A germanium-on-boron substitution in alpha-lanthanum metaborate (site 8f at 0.23 0.43 0.08) was studied in r2SCAN with HSE06 band edges, where its zero-phonon transition energy for hole capture by the q = -3 defect equals 5.93 eV, its relaxation energy for hole capture in charge state -3 equals 1.49 eV, its mean phonon energy of the q → q + 1 hole-capture transition with q = -3 equals 66 meV, its classical hole capture barrier from the configuration coordinate diagram (initial charge -3) equals 3.32 eV, its Eem (radiative h⁺ capture, initial charge -3) equals 4.44 eV and its emission FWHM at 300 K for hole capture in charge state -3 equals 0.80 eV.